Computed values

Ca2 Cu2 Se5 Th1 (C2/m, No. 12)
functional: r2SCAN+rVV10
E_form: -1.5 eV/atom

HoRh2Ge2 (I4/mmm)
functional: r²SCAN
E_form: -0.9 eV/atom

tungsten aluminum boride MAB phase
functional: GGA-PBE
E_form: -0.3 eV/atom

As1 Ge1 La1 O6 (P312, No. 149)
functional: r²SCAN
E_form: -2.3 eV/atom

Cu2 Na2 Se4 Ti1 (Pm, No. 6)
functional: GGA-PBE
E_form: -0.9 eV/atom

K1 P3 Zn4 (R3̄m, No. 166)
functional: r2SCAN+rVV10
E_form: -0.4 eV/atom

As3 Cl2 Li1 O4 (Pc, No. 7)
functional: r2SCAN+rVV10
E_form: -1.4 eV/atom

Al1 N3 Sc2 (I4/mmm, No. 139)
functional: PET-OMAD-S (machine-learned potential)
E_form: -1.8 eV/atom

As1 Cs2 Cu1 (Cmcm, No. 63)
functional: r²SCAN
E_form: -0.4 eV/atom

(C3H9S)2(B12H12) (R-3)
functional: r2SCAN+rVV10
E_form: -0.2 eV/atom

Ca1 Ge1 Mn1 (P6̄2m, No. 189)
functional: r²SCAN
E_form: -0.5 eV/atom

Cd4 Se6 Si1 (Cc, No. 9)
functional: r2SCANh
E_form: -0.7 eV/atom

GaC2N (Pmm2)
functional: PET-OMat-S (machine-learned potential)
E_form: 0.7 eV/atom

Nb2CS MAX phase (P63/mmc)
functional: r²SCAN
E_form: -1.0 eV/atom

Li2 Mn1 O2 (Immm, No. 71)
functional: HSE
E_form: -1.8 eV/atom

hexagonal GaTe (P63/mmc)
functional: r2SCAN+D4
E_form: -0.4 eV/atom
measured: GaTe (C2/m): formation enthalpy -78.8 kJ/mol (298 K, calorimetry)

Au3 Cs3 Se4 (C2/m, No. 12)
functional: r2SCAN+rVV10
E_form: -0.7 eV/atom

Cu2 F10 Pd3 (P2₁/c, No. 14)
functional: r²SCAN
E_form: -1.6 eV/atom

Al1 Ca1 Si1 (P6₃/mmc, No. 194)
functional: r²SCAN
E_form: -0.4 eV/atom

Cs1 F1 Hg1 Se1 (C2/m, No. 12)
functional: HSE
E_form: -1.4 eV/atom

Co4 Lu1 Mn1 (P6/mmm, No. 191)
functional: r²SCAN
E_form: -0.1 eV/atom

Cs2 F13 Tl2 V3 (P4/mmm, No. 123)
functional: r2SCAN+U
E_form: -2.9 eV/atom

rhombohedral bismuth triiodide (R3̄, No. 148)
functional: HSE06+D3
E_form: -0.5 eV/atom
measured: formation enthalpy -151 kJ/mol (298 K)

Tl3Ge2F11 (P-1)
functional: r²SCAN
E_form: -2.5 eV/atom

potassium pentavanadate (P31m, No. 157)
functional: r2SCAN+U
E_form: -2.4 eV/atom

Cr3 O8 Re1 (P2/m, No. 10)
functional: r²SCAN
E_form: -2.1 eV/atom

As1 F5 K3 Mo1 (C2/m, No. 12)
functional: r2SCAN+U
E_form: -2.5 eV/atom

Al1 As1 B1 N1 (R3m, No. 160)
functional: PET-OMat-S (machine-learned potential)
E_form: -0.6 eV/atom

As3 La1 Ru5 (Cmcm, No. 63)
functional: r²SCAN
E_form: -0.4 eV/atom

Ni4 Rb1 S4 (Cmmm, No. 65)
functional: r2SCAN+rVV10
E_form: -0.6 eV/atom

Co1 Fe2 Sn3 (Cmmm, No. 65)
functional: r²SCAN
E_form: 0.1 eV/atom

Na1 S4 Sc1 Zr1 (P2₁/m, No. 11)
functional: r²SCAN
E_form: -1.9 eV/atom